First-principles data

When a Ga-on-Zn antisite defect in GaZnLa3Se7 (P63) is calculated with r2SCAN+rVV10 with HSE06 band edges, the emission width at 300 K (hole capture at charge -1) is 0.37 eV.
When MnCuSb2Se5 (Cmc21) is calculated with r2SCAN+rVV10, the resistivity times mean free path along worst axis is 217 ×10⁻¹⁶ Ω m² and the spin polarisation of current is 96 %.
When Ge3Si2C (P3m1) is calculated with TPSS (remark: doubtful: the average over energy may be far from the value at the Fermi level itself, and can even change the other way), the density of states within about 0.4 eV of the Fermi level is 0.139 states/eV per atom.
We ran DFT (r2SCAN) on TlPd6Ti (P4/mmm) and found that its interband ε2 (0.5 eV) is 28, its interband ε2 (0.75 eV) is 31, its interband ε2 (1 eV) is 39, its interband ε2 (1.25 eV) is 46, its interband ε2 (1.5 eV) is 40 and its interband ε2 (2 eV) is 41.
When CaTeF6 (C2/m) is calculated with hybrid DFT (HSE06), the lowest optical phonon at the zone centre (negative if imaginary) is 21.66 cm⁻¹.
We ran DFT (r2SCAN) on Pd2NbZr3 (P4/mmm) and found that its field gradient Vzz (Nb) is 8.47 ×10²¹ V/m², its field gradient's asymmetry (Nb) is 0.00, its quadrupole coupling size (Nb) is 65.6 MHz, its highest NQR line (Nb) is 10.9 MHz, its field gradient Vzz (Pd) is -5.11 ×10²¹ V/m² and its field gradient's asymmetry (Pd) is 0.00.
We ran r2SCAN+rVV10 on LaCm3O4Br4 (Amm2) and found that its field gradient Vzz (La) is 7.64 ×10²¹ V/m², its field gradient's asymmetry (La) is 0.19, its quadrupole coupling size (La) is 38.1 MHz and its highest NQR line (La) is 8.13 MHz.
When marcasite iron(II) disulfide (at 8 gigapascals) is calculated with mBEEF, the calculated band gap is 1.85 eV.
When the (100) surface of CaAlSiN3 (P21) is calculated with DFT (r2SCAN) (remark: about 0.3 eV more on a face of like energy), the surface semilocal ionisation energy is 3.86 eV and the surface semilocal electron affinity is 0.02 eV.
When BiGaCrO5 (C2/c) is calculated with r2SCAN+U, the mean Bader basin volume (Bi) is 17.2 Å³, the mean Bader basin volume (Ga) is 8.6 Å³, the mean Bader basin volume (Cr) is 6.9 Å³ and the mean Bader basin volume (O) is 12.7 Å³.
We ran DFT (r2SCAN) on SnPb3SeSTe2 (Pm) (Pm atomic arrangement with 20% mixed pairs) and found that its energy relative to the Pm order with 40% unlike pairs is -0.712 meV/atom.
We ran DFT-PBEsol on Nb3HfBe8 (Fmmm) and found that its volume is 11.7 Å³/atom.